Computed values

Crystal & Symmetry & Theory & Density of states at the Fermi level with spin-orbit coupling [per eV per atom] \\
\hline
Th2C2Se & C2/c & r2SCAN & 0.30 \\
PdPt2Sn6 & P-3m1 & r2SCAN & 0.30 \\
Ba8IrAg2Au & P2/m & r2SCAN & 0.67 \\
HfFe4As2 & No. 136 & r2SCAN & 0.58 \\
Ni7GaSb2As2 & I4/mmm & r2SCAN & 0.34 \\
MgCoRhSn & No. 216 & r2SCAN & 0.25 \\
Zr5Sb3As & No. 193 & r2SCAN & 0.64 \\
Y2Au4In3 & No. 164 & r2SCAN & 0.37 \\
AgAu2In2 & No. 127 & r2SCAN & 0.31 \\
NiPdBi2 & No. 164 & r2SCAN & 0.61 \\
Pd8Au2Sn & No. 12 & r2SCAN & 0.62 \\
CaAgAuAl2 & No. 44 & r2SCAN & 0.45 \\